Simulation summary

We ran r2SCAN with spin-orbit coupling on BiInSe2S (space group R3m) and found that its bandgap computed using r2SCAN with SOC is 0.56 eV.